{"compound": "CSeY2", "space_group": "P6_3/mmc, no. 194", "method": "HSE06", "cell volume V [Å³]": 161.4, "number of formula units Z": 2}
{"compound": "CCrN2Ti2", "space_group": "Fmm2, no. 42", "method": "PET-OMat-S (machine-learned potential)", "cell volume V [Å³]": 229.2, "number of atoms in the cell": 24, "volume per atom [Å³]": 9.550}
{"compound": "Ba2SSe3Ti", "space_group": "Immm, no. 71", "method": "r²SCAN+rVV10", "cell volume V [Å³]": 386.3, "number of atoms in the cell": 14, "volume per atom [Å³]": 27.59}
{"compound": "FeGaIrMn", "space_group": "F-43m, no. 216", "method": "TM", "cell volume V (Z = 4) [Å³]": 208.0}
{"compound": "Pb5S3Te2", "space_group": "C2/m, no. 12", "method": "SevenNet-l3i5 (machine-learned potential)", "cell volume V (20 atoms) [Å³]": 604.2, "volume per atom [Å³]": 30.21}
{"compound": "C54 Si2Ti", "method": "optB86b-vdW", "cell volume V [Å³]": 338.2, "number of formula units Z": 8, "volume per atom [Å³]": 14.09}
{"compound": "Al3CoTiW", "space_group": "Amm2, no. 38", "method": "PBEsol", "cell volume V (12 atoms) [Å³]": 169.5}
{"compound": "BBaCu2P", "space_group": "I4mm, no. 107", "method": "r2SCAN", "cell volume V [Å³]": 177.5, "number of atoms in the cell": 10}